Computed values

## CaBe2Te2 in R-3m, (10-17) surface
r2SCAN+rVV10 results
WF: 3.13 eV

## CrHfIr2 in P4/mmm, #123
r²SCAN results
mean atomic volume: 15.6 Å3/atom

## La3SbS6 in Cmc21, S vacancy, site 8b at 0.16 0.24 0.78
r2SCAN+rVV10 with HSE06 band edges results
remark: further charges may be stable
Franck–Condon shift for electron capture at charge +2: 0.66 eV
average phonon energy for electron capture in charge state +2: 20 meV
classical barrier for nonradiative electron capture in the +2 charge state: 0.09 eV
PL band width W(300 K) for electron capture by the +2 state: 0.45 eV

## Cu3Nb2O8 in P-1, #2, gap: own, wavelength: 193, period: 100, width: 30, height: 150
r2SCAN, with independent particles results
film RI at 193 nm: 2.04
k (film, λ = 193 nm): 0.91